Simulation summary

With r2SCAN+rVV10, we obtain for triclinic CsSnSe2S (P-1) a bulk modulus of 20 GPa.

Calculations on hexagonal Mn3Ge (biaxial ε_∥ = +2.4%, (0001) plane) with HISS yield a lowest optical phonon frequency at Γ (imaginary shown as negative) of 66.66 cm⁻¹.

With DFT (r2SCAN), we obtain for tetragonal ScVGe (P4/nmm) an elastic stiffness constant C11 of 153 GPa, an elastic stiffness constant C12 of 136 GPa, an elastic stiffness constant C13 of 70.7 GPa, an elastic stiffness constant C33 of 228 GPa, an elastic stiffness constant C44 of 76.6 GPa and an elastic stiffness constant C66 of 122 GPa.

With r2SCAN and r2SCAN+rVV10, we obtain for monoclinic AgInSeS (Cc) an ion-clamped dielectric constant of 7.41, an ionic permittivity of 3.08, a n of 2.72, a birefringence of 0.058, a reflectance R (hν < E_g) of 0.214 and an electronic contribution to the polarizability of 16.8 Å³ per formula unit.

Calculations on trigonal Ba2Au6Ga (P-3m1) with DFT (r2SCAN) yield a bare conduction-electron plasma energy E_p of 4.39 eV, a minimum unscreened plasma energy over polarizations of 3.95 eV, a lowest bulk plasmon energy of 10.25 eV, a −ε_1/ε_2 at 633 nm of 0.18, an α_s (opaque sample) of 39 % and a daylight transmittance of a 10 nm film of 27 %.

Calculations on rhombohedral NH4YbCl3 (R3) with DFT (r2SCAN) yield a conduction-band effective mass of 0.46 m_0.

With DFT (r2SCAN), we obtain for a random alloy of Mn0.733Sc0.267Ni (Pm-3m) a mixing energy per atom (ΔE_mix) of 29.6 meV/atom, a mixing enthalpy interaction parameter of 0.303 eV per shared site, a spin magnetisation per atom of 1.76 μB per atom, a mass density of 6.97 g/cm³ and a volume expansion relative to Vegard's rule of 0.0 %.

With hybrid DFT (HSE06), we obtain for Te_Ba in monoclinic BaW2TeO9 (P21) a (+4/+2) defect level above the top of the valence band of 0.77 eV, a (+4/+2) defect level below the bottom of the conduction band of 3.84 eV, a (+2/+1) defect level above the top of the valence band of 2.75 eV, a (+2/+1) defect level below the bottom of the conduction band of 1.86 eV, a (+1/0) defect level above the top of the valence band of 3.14 eV and a (+1/0) defect level below the bottom of the conduction band of 1.47 eV.

With DFT (r2SCAN), we obtain for tetragonal Mg2PdSi2 (P4/mbm) a V_zz(Mg) of 0.54 ×10²¹ V/m², a Mg quadrupolar asymmetry parameter η_Q of 0.10, a magnitude of e²qQ/h at the Mg site of 2.61 MHz, a highest-frequency Mg NQR line of 0.781 MHz, a V_zz(Pd) of 4.57 ×10²¹ V/m² and a Pd quadrupolar asymmetry parameter η_Q of 0.00.

With hybrid DFT (HSE06), we obtain for the Vac_O-H_i complex in quartz (SiO2) (P3221) (remark: v_O–H_i(+3) is lower with its parts further apart; v_O–H_i(+3) may not be converged) a total spin moment for q = +3 of 0 μ_B.

Calculations on sylvanite AgAuTe4 with r2SCAN+rVV10 yield an elastic stiffness constant C46 of -7.2 GPa.

Calculations on Pd(100) on a WO3(001) substrate with r2SCAN+rVV10 yield a shortest interatomic distance across the interface of 2.11 Å and an interface dipole potential step ΔV of -1.30 eV.

Calculations on tetragonal AgCuInGaTe4 (I-4) with r2SCAN+SOC (remark: The undoped crystal's own electrons and holes change the coefficient by 10 μV/K or more up to 10¹⁸ per cm³ at 600 K and up to 10¹⁹ at 900 K, and the second set's often at heavier doping and lower temperature too. Those values, of which some even have their sign reversed, hang on the gap, and on giving electrons and holes the same relaxation time. r2SCAN usually makes a gap too narrow. HSE06 gives these bands a gap of 0.90 eV) yield a S (undoped, τ ∝ 1/DOS, 300 K) of -712 μV K⁻¹, a S (undoped, τ ∝ 1/DOS, 600 K) of -351 μV K⁻¹ and a S (undoped, τ ∝ 1/DOS, 900 K) of -233 μV K⁻¹.

With r2SCAN, Reuss's bound at 300 K, we obtain for orthorhombic ScHf2N3 (Immm) a Reuss bulk modulus K_R at 300 K (r2SCAN) of 250.2 GPa.

With DFT (r2SCAN), we obtain for LiZr2(AsO4)3 (R-3c) a zirconium 4d occupation number per atom of 1.7, a DOS-weighted average of E − E_VBM over occupied Zr 4d states of -3.36 eV, an arsenic 4s occupation number per atom of 0.5, a DOS-weighted average of E − E_VBM over occupied As 4s states of -8.30 eV, an arsenic 4p occupation number per atom of 1.1 and a DOS-weighted average of E − E_VBM over occupied As 4p states of -4.63 eV.

With r2SCAN+U+rVV10, we obtain for K2Co(C2O4)2·6H2O (P21/c) a hole mass along the a-axis of 8.0 m_0 and a hole effective mass along b of 11 m_0.

With r2SCAN+U, we obtain for trigonal K3U2NpO9 (P-3m1) a convex hull distance ΔE_hull of 15 meV/atom and a mass density of 6.79 g/cm³.

Calculations on tetragonal Zr2Ag3 (P4/nmm) with DFT (r2SCAN) yield a plasma frequency of 2.90 eV, a root mean square (RMS) electron velocity on the Fermi surface of 4.59 ×10⁵ m/s, a product of resistivity and mean free path of 27.9 ×10⁻¹⁶ Ω m², a ħω_p,min of 2.05 eV, a maximum plasma frequency of 3.24 eV and a ρ_0λ along the best axis of 22.3 ×10⁻¹⁶ Ω m².

Calculations on electrons in orthorhombic ZrSn2Se4 (Pbam) with HSE06+SOC yield a Seebeck coefficient (1e+18 cm⁻³ doping, 600 K) of -668 μV K⁻¹, a Seebeck coefficient (1e+19 cm⁻³ doping, 600 K) of -470 μV K⁻¹, a Seebeck coefficient (1e+20 cm⁻³ doping, 600 K) of -271 μV K⁻¹ and a Seebeck coefficient (1e+21 cm⁻³ doping, 600 K) of -74 μV K⁻¹.

With r2SCAN+SOC, we obtain for rhombohedral TlYS2 (R-3m) a thermopower S (undoped, a direction, 900 K) of 223 μV K⁻¹ and an intrinsic S_cc(900 K) of 556 μV K⁻¹.

With DFT (r2SCAN), we obtain for rhombohedral Au2SiBi (R-3m) a formation energy of 0.08 eV per atom.

Calculations on Ba6Sr4V6O25 (P3) with DFT (r2SCAN) yield a mass density of 4.53 g/cm³, an E_hull (compound itself excluded from the hull) of 23 meV/atom and an energy of cohesion of 6.00 eV per atom.

With DFT (r2SCAN), we obtain for tetragonal Pd6CuSb (P4/mmm) a DOS at E_F with SOC of 0.67 per eV per atom.

With DFT (r2SCAN), we obtain for tetragonal Sr2CrPd3As4 (P-4m2) a V_zz(Sr) of 0.74 ×10²¹ V/m², a Sr quadrupolar asymmetry parameter η_Q of 0.16, a magnitude of e²qQ/h at the Sr site of 5.44 MHz, a highest-frequency Sr NQR line of 0.904 MHz, a V_zz(Cr) of 0.09 ×10²¹ V/m² and a Cr quadrupolar asymmetry parameter η_Q of 0.00.

Calculations on triclinic Li2InVF6 (P1) with r2SCAN+U yield a V magnetic moment of 1.50 μ_B.

With r2SCAN+rVV10, we obtain for a (010)-oriented surface of monoclinic TaNbNi2Al4 (Cm) (7.5 Å thick layer) a calculated band-gap energy of 0.00 eV.

With DFT (PBEsol), we obtain for Ta2IrAl3 (P63/mmc) a formation energy of -0.56 eV per atom.

Calculations on LaAg2CuF8 (P-1) with DFT (r2SCAN) yield an elastic stiffness constant C11 of 103 GPa, an elastic stiffness constant C12 of 53.5 GPa, an elastic stiffness constant C13 of 56.3 GPa, an elastic stiffness constant C22 of 92.2 GPa, an elastic stiffness constant C23 of 59.5 GPa and an elastic stiffness constant C33 of 89.5 GPa.

With DFT (r2SCAN), we obtain for a (210)-oriented surface of cubic CsPaO3 (Pm-3m) a surface formation energy of 0.89 J/m2.

Calculations on electrons in MgBe2P2 (P-3m1) with HSE06+SOC yield a peak thermoelectric power factor per relaxation time at 900 K for a thermopower magnitude of 100 μV/K or more of 25 ×10¹⁰ W/(m K² s).

Calculations on electrons in tetragonal ordered Hf0.75Ti0.25O2 (I-42m) with HSE06+SOC yield a Seebeck coefficient (1e+18 cm⁻³ doping, 600 K) of -758 μV K⁻¹, a Seebeck coefficient (1e+19 cm⁻³ doping, 600 K) of -559 μV K⁻¹, a Seebeck coefficient (1e+20 cm⁻³ doping, 600 K) of -362 μV K⁻¹ and a Seebeck coefficient (1e+21 cm⁻³ doping, 600 K) of -169 μV K⁻¹.

Calculations on orthorhombic YNi2Si (Pnma) with DFT (r2SCAN) yield a bare conduction-electron plasma energy E_p of 2.46 eV, a minimum unscreened plasma energy over polarizations of 1.72 eV, a lowest bulk plasmon energy of 16.25 eV, a −ε_1/ε_2 at 633 nm of 0.15, an α_s (opaque sample) of 43 % and a daylight transmittance of a 10 nm film of 24 %.